First-principles data

[r2SCAN] Ba2Ir2AgRhB4 [C222]: unit cell volume (20 atoms) = 357.1 Å³
[r2SCAN] Al3GaS4Te2 [Cm]: cell volume = 515.8 Å³, number of atoms in the cell = 20
[HSE06] Y2Pt2Ag [#71]: unit cell volume = 213.2 Å³, number of atoms in the cell = 10
[PBEsol] TiIrGe [#187]: volume of the conventional unit cell = 44.20 Å³, number of atoms in the cell = 3, volume per atom = 14.73 Å³
[SOGGA] Zr3IrZnNiAl3 [#174]: cell volume V (Z = 1) = 148.3 Å³
[N12] K2ZrTaO6 [Fm-3m]: unit-cell volume = 535.9 Å³, number of atoms in the cell = 40, volume per atom = 13.40 Å³
[PBEsol] nickel disilicide [#12]: unit cell volume = 154.8 Å³, number of atoms in the cell = 12, volume per atom = 12.90 Å³
[r2SCAN+rVV10] FeGe4O4 [#72] (remark: doubtful: two programs disagree under rev-vdW-DF2): cell volume = 555.0 Å³, number of formula units Z = 4
[r2SCAN] Pb2Sn2SeSTe2 [#6]: unit cell volume = 244.4 Å³, number of formula units Z = 1
[PBEsol] Cs2Cu2Cd2Se3S [#8]: cell volume (20 atoms) = 557.8 Å³
[MACE-MPA-0 (machine-learned potential)] SrCaTi2O6 [Imm2]: unit cell volume = 238.7 Å³, number of formula units Z = 2
[PET-MAD-S 1.6 (machine-learned potential)] Ba2PdO3 [Immm]: unit cell volume (12 atoms) = 210.0 Å³, volume per atom = 17.50 Å³